{"formula": "La3Rh2", "sg": "R-3", "xc": "BLYP", "volume of the conventional unit cell (hexagonal axes) [Å³]": 1276, "number of atoms in the cell": 45}
{"formula": "HgCd3Te4", "sg": "Amm2", "xc": "r²SCAN", "cell volume (16 atoms) [Å³]": 565.0, "volume per atom [Å³]": 35.31}
{"formula": "Ca1 O4 V2", "sg": "P21/m", "xc": "r²SCAN+U", "unit cell volume [Å³]": 335.2, "number of formula units Z": 4}
{"formula": "baddeleyite-type LuOF", "xc": "r²SCAN", "cell volume V (12 atoms) [Å³]": 159.6, "volume per atom [Å³]": 13.30}
{"formula": "Al2 Co1 O8 S1", "sg": "Cmmm", "xc": "HSE", "unit cell volume (Z = 2) [Å³]": 200.1}
{"formula": "ZrNb2Si2", "sg": "P4/mbm", "xc": "GGA-PBEsol", "volume of the unit cell [Å³]": 163.4, "number of atoms in the cell": 10}
{"formula": "Ag3 La1 O5 Sn1", "sg": "P1", "xc": "r²SCAN+rVV10", "unit-cell volume [Å³]": 1202, "number of formula units Z": 8}
{"formula": "Ge1 Hf2 O8 Zr1", "sg": "P-42m", "xc": "SevenNet-0 (machine-learned potential)", "unit-cell volume [Å³]": 131.7, "number of atoms in the cell": 12}
{"formula": "Cd1 Pb3 Tm2", "sg": "Cmmm", "xc": "r²SCAN", "cell volume V (Z = 2) [Å³]": 315.5}
{"formula": "In1 La1 Sc1", "sg": "P4/nmm", "xc": "r²SCAN", "volume of the conventional unit cell (6 atoms) [Å³]": 180.9}
{"formula": "In1 N1 Sc2 Zr1", "sg": "P4/mmm", "xc": "r²SCAN+rVV10", "unit-cell volume [Å³]": 88.51, "number of formula units Z": 1, "volume per atom [Å³]": 17.70}
{"formula": "Ni1 Pd1", "sg": "P4/nmm", "xc": "GGA-PBEsol", "cell volume V [Å³]": 100.9, "number of atoms in the cell": 8}
{"formula": "Ca1 Mg1 Pb1", "sg": "Pnma", "xc": "r²SCAN+rVV10", "volume of the conventional unit cell [Å³]": 328.8, "number of formula units Z": 4}
{"formula": "Ag3 In4 Sn1", "sg": "P4mm", "xc": "GGA-PBEsol", "conventional cell volume (8 atoms) [Å³]": 171.1}
{"formula": "Zr5SbAs2", "sg": "I4/mcm", "xc": "r²SCAN", "unit cell volume (Z = 4) [Å³]": 652.8, "volume per atom [Å³]": 20.40}
{"formula": "K2 Pm1 Pu1 Te4", "sg": "P2/m", "xc": "r²SCAN+rVV10", "unit cell volume [Å³]": 292.1, "number of formula units Z": 1, "volume per atom [Å³]": 36.51}
{"formula": "C2 Cr3 N4 W3", "sg": "P3m1", "xc": "MS-B86bl", "cell volume V (Z = 1) [Å³]": 116.0, "volume per atom [Å³]": 9.669}
{"formula": "Cd1 Hg1 S1 Te1", "sg": "R3m", "xc": "Stillinger-Weber (force field)", "conventional cell volume (hexagonal axes) [Å³]": 347.9, "number of formula units Z": 3}
{"formula": "Cl8 Fe2 Pd1", "sg": "C2/m", "xc": "r²SCAN+U+rVV10", "cell volume V [Å³]": 574.4, "number of atoms in the cell": 22, "volume per atom [Å³]": 26.11}
{"formula": "Al2 Co1 La2 O7", "sg": "P-421m", "xc": "r²SCAN+U", "unit cell volume [Å³]": 334.1, "number of atoms in the cell": 24, "volume per atom [Å³]": 13.92}
{"formula": "rhombohedral GeTe", "xc": "OFR2", "cell volume V (hexagonal axes, Z = 3) [Å³]": 158.3}
{"formula": "KAu(IO3)4", "sg": "C2", "xc": "r²SCAN", "unit-cell volume (Z = 2) [Å³]": 585.4}
{"formula": "B2 S4 Sr1", "sg": "R-3", "xc": "HSE", "unit-cell volume (hexagonal axes) [Å³]": 1443, "number of formula units Z": 9}
{"formula": "Ag1 Ru1", "sg": "R-3m", "xc": "GGA-PBE", "unit cell volume (hexagonal axes, Z = 3) [Å³]": 94.29}
{"formula": "α-ZrNBr", "xc": "r²SCAN", "unit cell volume (6 atoms) [Å³]": 134.6}
{"formula": "Pb1 S1 Sc6 Sn1", "sg": "P3m1", "xc": "SOGGA", "unit-cell volume (Z = 1) [Å³]": 192.1}
{"formula": "Hf1 Pt1 Zn1", "sg": "Cmcm", "xc": "SevenNet-l3i5 (machine-learned potential)", "unit cell volume (Z = 4) [Å³]": 207.8, "volume per atom [Å³]": 17.31}
{"formula": "Br2 Ca1 Cl1 Sb1 Sr2", "sg": "P4/mmm", "xc": "GGA-PBEsol", "conventional cell volume (7 atoms) [Å³]": 238.8}
{"formula": "Ba1 Nb1 O6 Sr1 Ti1", "sg": "F-43m", "xc": "GGA-PBEsol", "conventional cell volume [Å³]": 509.9, "number of atoms in the cell": 40}
{"formula": "Ag2CoO2", "sg": "P-3m1", "xc": "r²SCAN", "unit cell volume (Z = 1) [Å³]": 60.80, "volume per atom [Å³]": 12.16}
{"formula": "As2 Ba1 Ca1 Li2", "sg": "P-3m1", "xc": "PET-OMat-S (machine-learned potential)", "conventional cell volume [Å³]": 143.7, "number of atoms in the cell": 6}
{"formula": "Ba4CaCuSi8B4O28", "sg": "Fmm2", "xc": "r²SCAN", "unit cell volume (Z = 4) [Å³]": 2425}